Calculations on BaLu2PtO5 (P4/mbm) with r²SCAN yield a density of 10.44 g/cm³, an energy above competing phases of 44 meV/atom and a cohesive energy of 6.31 eV/atom.
Calculations on ordered Ga0.6In0.4P (R3m) with GFN1-xTB (tight binding) yield a lowest optical phonon at the zone centre (negative if imaginary) of 39.57 cm⁻¹.
With r²SCAN, we obtain for Ti6CuAgN2 (Pmmn) a magnetic moment of 0.00 μB/atom.
With HSE06 with spin-orbit coupling, we obtain for MgSn3Te4 (I4/mmm) a band gap by HSE06 with spin-orbit coupling of 0.00 eV, an inversion energy by HSE06 (negative if inverted) of -0.09 eV and a topological band gap by HSE06 of 0.00 eV.
With HSE06, we obtain for BaGeH3 (C2) a formation energy of -0.33 eV/atom.
Calculations on CoFeCl6 (P2/m) with r2SCAN+rVV10 yield a theoretical least direct gap of 1.17 eV.
Calculations on RhVO4 (Cmcm) with r²SCAN yield a volume of 12.0 Å³/atom.
With r2SCAN+rVV10, we obtain for Cs2LiScCl6 (P-3m1) a density of 3.22 g/cm³, an energy above competing phases of 6 meV/atom and a cohesive energy of 3.99 eV/atom.